Simulation summary

PtCoSi2 [Pmn21] | PET-OMat-S (machine-learned potential) | cell volume 108.8 Å³ | number of atoms in the cell 8
NaBiO2 [C2/c] | SevenNet-l3i5 (machine-learned potential) | unit-cell volume (16 atoms) 255.7 Å³ | volume per atom 15.98 Å³
Ta4Nb2Mo [Cmmm] | PBEsol | unit cell volume (Z = 2) 248.0 Å³
Zn15Ge [P-6m2] | r2SCAN+rVV10 | volume of the conventional unit cell 234.1 Å³ | number of atoms in the cell 16 | volume per atom 14.63 Å³
SrCaRuH6 [F-43m] | HSE06 | volume of the unit cell (Z = 4) 404.6 Å³
Nb3Au2 [I4/mmm] | PET-MAD-S 1.6 (machine-learned potential) | unit cell volume (10 atoms) 177.9 Å³
ZnSnO3 [R32] | r2SCAN+rVV10 | cell volume (hexagonal axes) 338.2 Å³ | number of atoms in the cell 30
TaPd2Ni [P4/mmm] | PBEsol | cell volume V 56.32 Å³ | number of formula units Z 1